InAsSe [Pnma, No. 62] was studied in AMSET without the carriers' screening of phonons (r2SCAN's bands fitted to HSE06's, with spin-orbit coupling), where its Seebeck coefficient with 10¹⁹ electrons per cm³ at 600 K by AMSET equals -269 μV/K and its rate at which polar phonons scatter electrons in the pure crystal at 600 K equals 55.9 per ps.
ordered ZnTe0.5S0.5 [I-42d, No. 122] (temperature: 600, bands: hse06, carriers: electrons, doping: 19) was studied in AMSET without the carriers' screening of phonons (r2SCAN's bands fitted to HSE06's, with spin-orbit coupling), where its Seebeck coefficient with 10¹⁹ electrons per cm³ at 600 K by AMSET equals -166 μV/K, its peak power factor with electrons at 600 K by AMSET equals 4.7 μW/(cm K²), its peak power factor with electrons at 600 K by AMSET along the best axis equals 4.7 μW/(cm K²), its ratio of the best axis's peak power factor with electrons at 600 K by AMSET to the worst axis's at that doping equals 1.0 and its peak figure of merit with electrons at 600 K for an assumed lattice equals 0.23.